tetragonal NbSn [I4/mmm]
functional: PBEsol+DMFT
electronic heat capacity coefficient γ: 4.324 mJ/(mol K²)

orthorhombic Sc5Au2Ga2 [Cmce]
functional: r²SCAN
energy above hull: 30 meV/atom
cohesive energy: 4.34 eV/atom
states at Fermi level: 0.59 per eV per atom
unenhanced Sommerfeld coefficient: 12.51 mJ/(mol K²)
density: 6.81 g/cm³
formation energy with spin-orbit coupling: -0.729 eV/atom

hexagonal YTiPt4Al2 [P-6m2]
functional: PBEsol+DMFT
electronic heat capacity coefficient γ: 13.152 mJ/(mol K²)

orthorhombic Ca2Mg3In5 [Ibam]
functional: r²SCAN
energy above hull: 101 meV/atom
cohesive energy: 2.43 eV/atom
states at Fermi level: 0.27 per eV per atom
unenhanced Sommerfeld coefficient: 6.3 mJ/(mol K²)
density: 4.54 g/cm³

tetragonal La5Ge2As [I4/mcm]
functional: r²SCAN
energy above hull: 91 meV/atom
cohesive energy: 4.73 eV/atom
states at Fermi level: 0.64 per eV per atom
unenhanced Sommerfeld coefficient: 12.00 mJ/(mol K²)
density: 6.61 g/cm³

Ca2PdAuN [P4/mmm]
functional: r²SCAN
energy above hull: 61 meV/atom
cohesive energy: 4.04 eV/atom
states at Fermi level: 0.34 per eV per atom
unenhanced Sommerfeld coefficient: 4.00 mJ/(mol K²)
density: 6.93 g/cm³
formation energy with spin-orbit coupling: -0.734 eV/atom

tetragonal ZrNiAuSi2 [I-4m2]
functional: PBEsol+DMFT
electronic heat capacity coefficient γ: 4.345 mJ/(mol K²)

monoclinic Lu15ZrO24 [C2]
functional: r²SCAN
energy above hull: 31 meV/atom
cohesive energy: 7.27 eV/atom
states at Fermi level: 0.18 per eV per atom
unenhanced Sommerfeld coefficient: 16.8 mJ/(mol K²)
density: 9.28 g/cm³

monoclinic K2ZrSnTe4 [P2/m]
functional: r²SCAN+rVV10
energy above hull: 0.0 meV/atom
cohesive energy: 3.66 eV/atom
states at Fermi level: 0.05 per eV per atom
unenhanced Sommerfeld coefficient: 0.88 mJ/(mol K²)
density: 4.89 g/cm³
formation energy with spin-orbit coupling: -0.985 eV/atom

orthorhombic TiHfB2 [Amm2]
functional: PBEsol+DMFT
electronic heat capacity coefficient γ: 5.440 mJ/(mol K²)

tetragonal HfIr5Al4 [P4/mmm]
functional: r²SCAN
energy above hull: 0.0 meV/atom
cohesive energy: 6.69 eV/atom
states at Fermi level: 0.16 per eV per atom
unenhanced Sommerfeld coefficient: 3.7 mJ/(mol K²)
density: 14.63 g/cm³
formation energy with spin-orbit coupling: -1.032 eV/atom

monoclinic Tl3Cr2PuTe6 [C2/m]
functional: r²SCAN+rVV10
energy above hull: 39 meV/atom
cohesive energy: 3.37 eV/atom
states at Fermi level: 0.15 per eV per atom
unenhanced Sommerfeld coefficient: 4.3 mJ/(mol K²)
density: 7.88 g/cm³
formation energy with spin-orbit coupling: -0.557 eV/atom

doubly substituted AuSn4 (Au → Pt at 1 of 4 Au sites, Sn → Pb at 8 of 16 Sn sites)
functional: r²SCAN
volume change on forming from the elements: 0.887 %
heat of formation: -0.111 eV/atom
energy above competing phases: 0.045 eV/atom

hexagonal TiCu2Al [P63/mmc]
functional: PBEsol+DMFT
electronic heat capacity coefficient γ: 4.580 mJ/(mol K²)

amorphous As10Te90
functional: r²SCAN+rVV10
remark: a learned potential made the glass
vibrational entropy at 300 K: 6.18 k_B per atom
zero-point energy: 16.7 meV/atom

Ag2TeO3 [P21/c]
functional: r²SCAN
isochoric heat capacity (50 K): 55.2 J/(mol K)
isochoric heat capacity (100 K): 86.4 J/(mol K)
isochoric heat capacity (200 K): 115.2 J/(mol K)
isochoric heat capacity (298 K): 129.0 J/(mol K)
isochoric heat capacity (600 K): 143.4 J/(mol K)
isochoric heat capacity (1000 K): 147.0 J/(mol K)

cubic LuBe13 [Fm-3c]
functional: r²SCAN
energy above hull: 0.0 meV/atom
cohesive energy: 4.03 eV/atom
states at Fermi level: 0.17 per eV per atom
unenhanced Sommerfeld coefficient: 5.6 mJ/(mol K²)
density: 3.77 g/cm³
experiment: density 3.681 g/cm³ (X-ray density)

Tl2Ra3O5Cl2 [I4/mmm]
functional: r²SCAN
energy above hull: 0.0 meV/atom
cohesive energy: 4.12 eV/atom
states at Fermi level: 0.07 per eV per atom
unenhanced Sommerfeld coefficient: 2.0 mJ/(mol K²)
density: 8.11 g/cm³
formation energy with spin-orbit coupling: -1.993 eV/atom

orthorhombic YMn2GaC [Cmcm]
functional: r²SCAN
energy above hull: 58 meV/atom
cohesive energy: 4.56 eV/atom
states at Fermi level: 0.32 per eV per atom
unenhanced Sommerfeld coefficient: 3.80 mJ/(mol K²)
density: 6.11 g/cm³

tetragonal Sr5Ga2Bi [I4/mcm]
functional: r²SCAN
energy above hull: 0.0 meV/atom
cohesive energy: 2.74 eV/atom
states at Fermi level: 0.37 per eV per atom
unenhanced Sommerfeld coefficient: 7.04 mJ/(mol K²)
density: 4.55 g/cm³
formation energy with spin-orbit coupling: -0.615 eV/atom

tetragonal Ca4BiSbO [I4mm]
functional: r²SCAN+rVV10
vibrational entropy (50 K): 28.0 J/(mol K)
vibrational entropy (100 K): 86.1 J/(mol K)
vibrational entropy (200 K): 178.5 J/(mol K)
vibrational entropy (298 K): 241.5 J/(mol K)
vibrational entropy (600 K): 359.1 J/(mol K)
vibrational entropy (1000 K): 447.3 J/(mol K)

Co3Cu5 [P2/m]
functional: PBEsol+DMFT
electronic heat capacity coefficient γ: 110.72 mJ/(mol K²)

tetragonal VCr2Mn [I4/mmm]
functional: r²SCAN
energy above hull: 23 meV/atom
cohesive energy: 3.81 eV/atom
states at Fermi level: 0.21 per eV per atom
unenhanced Sommerfeld coefficient: 1.96 mJ/(mol K²)
density: 6.60 g/cm³

orthorhombic Y3CoGe7 [Amm2]
functional: r²SCAN
energy above hull: 66 meV/atom
cohesive energy: 4.58 eV/atom
states at Fermi level: 0.32 per eV per atom
unenhanced Sommerfeld coefficient: 8.4 mJ/(mol K²)
density: 6.51 g/cm³